Calculated properties

PET-OMAD-S (machine-learned potential) gives CrB-type CaSi ((001) biaxial strain, ε = +1.6%) a lowest optical phonon at the zone centre (negative if imaginary) of 148.9 cm⁻¹.